Calculated properties

* I<sub>5</sub>K<sub>2</sub>NORu (Pnma), migration of the K vacancy, ion charge: 1, path: the easiest that leads in all three directions: r²SCAN+rVV10 on a learned potential's paths activation energy for migration in all three dimensions 1.20 eV